Ga3Mn6V (space group P21/m) | DFT-r2SCAN | energy above the convex hull: 47 meV per atom | atomization energy per atom: 3.45 eV atom⁻¹ | N(EF): 0.52 per eV per atom | unenhanced Sommerfeld coefficient γ: 12.3 mJ/(mol K²) | volumetric mass density: 6.81 g/cc
CaMg2In8 (space group C2/m) | DFT-r2SCAN | energy above the convex hull: 43 meV per atom | atomization energy per atom: 2.43 eV atom⁻¹ | N(EF): 0.39 per eV per atom | unenhanced Sommerfeld coefficient γ: 10.0 mJ/(mol K²) | volumetric mass density: 6.09 g/cc